Calculated properties

Within r2SCAN+U, BaCoP₂O₇ (P2₁/c) is found to have an abs(CQ) for Co of 85.8 MHz and a highest nuclear quadrupole resonance frequency of cobalt of 16.8 MHz.